Crystal  Space group  Case  Theory  Result  expt.
ZrVAl6  P4/mmm  -  r2SCAN  theoretical energy band gap 0.00 eV  -
CaGeSiO5  C2/c  -  r2SCAN  per-atom electron population of the occupied O(2p) states 5.1; occupied O 2p band centre relative to the VBM -2.63 eV  -
Cr(SO4)2  P1  -  HSE06  theoretical min. direct gap 0.59 eV  -
wurtzite mercury selenide  -  non-spin-polarized  HSE06+D3  theoretical energy band gap 0.00 eV  HgSe (F-43m): band gap 0.0 eV (zero-gap material)
iron tetraphosphide  C2221  -  r2SCAN  energy above the hull (EAH) 27 meV atom⁻¹; cohesive energy of the solid 3.97 eV/atom; ρ 4.24 g cm⁻³  density 4.22 g/cm³ (orthorhombic high-pressure (p), 298 K, X-ray density)
Sr3CaBi2O9  P-1  -  r2SCAN  me* at 2° from a 0.57 m₀; electron effective mass along b 0.96 m₀; electron effective mass me* at 2° from the (001) normal 1.2 m₀  -
W2RuCo2Si4  P3m1  -  PBEsol  elastic stiffness c33 369.7 GPa; elastic stiffness c44 79.50 GPa; Poisson's ratio (Hill) 0.319; longitudinal wave velocity of the polycrystalline aggregate 6.093 km s⁻¹; speed of sound (shear waves, polycrystal) 3.142 km s⁻¹; θD from elastic constants 431.6 K  -
K2Mg5Sn3  I4/mmm  -  r2SCAN  average Bader volume per K atom 25.9 Å3; average Bader volume per Mg atom 8.6 Å3; average Bader volume per Sn atom 64.5 Å3  -